First-principles data

When the C 1s core level of 3C-SiC (reference: graphite, in space group 194) is calculated with r2SCAN, the binding energy with respect to the top of the valence band is 281.57 eV, the core-level ΔEb is -2.83 eV, the initial-state core-level shift is -2.73 eV and the final-state contribution to the core-level shift is -0.11 eV.

We ran HSE06 on the N 1s core level of cubic Zr₃N₄ and found that its binding energy with respect to the top of the valence band is 394.55 eV.

We ran HSE06 on the O 1s core level of monoclinic AlNbO₄ and found that its binding energy with respect to the top of the valence band is 526.62 eV.

When the O 1s core level of monoclinic GaAlO₃ (reference: IrO2, in space group 136) is calculated with r2SCAN, the binding energy with respect to the top of the valence band is 529.04 eV, the core-level ΔEb is -0.96 eV, the initial-state core-level shift is -3.33 eV and the final-state contribution to the core-level shift is 2.37 eV.

When the Zn 2p core level of MgZnSe₂ [#115] (reference: zinc, in space group 194) is calculated with r2SCAN, the binding energy with respect to the top of the valence band is 1020.93 eV, the core-level ΔEb is -0.87 eV, the initial-state core-level shift is -2.16 eV and the final-state contribution to the core-level shift is 1.29 eV.